DFT results

MnFePtPd (space group Imm2), on the lattice of MnFePtNi by optB88-vdW -> theoretical band gap 0.00 eV